According to r²SCAN, a (100)-oriented surface of SrCo₂GeN [Cmcm] (terminated by SrCo₂GeN over SrCo₂GeN) has a surface energy per unit area of 1.50 J m⁻². At the r²SCAN level, the (110) surface of NaFeCr4S8 [F-43m] shows a surface energy per unit area of 0.65 J m⁻². At the r²SCAN level, the (001) surface of β-MoB [Cmcm] (ending in MoB over MoB) shows a surface energy per unit area of 3.62 J m⁻². At the LDA level, a (100)-oriented surface of zirconium molybdenum germanide ZrMoGe [Pnma] (film 10.5 angstroms in thickness) (remark: doubtful: it includes the strain energy of another functional's geometry) shows a surface energy per unit area of 2.96 J m⁻².